First-principles data

At the a fit to the RPA's screening (on r2SCAN's bands) level, MgZn4Se5 (space group P3m1) shows a range-separation parameter of the model dielectric function of 1.20 Å⁻¹.

At the a fit to the RPA's screening (on r2SCAN's bands) level, Li₂CaSn₂Te₄ (space group No. 166) shows a range-separation parameter of the model dielectric function of 1.13 Å⁻¹.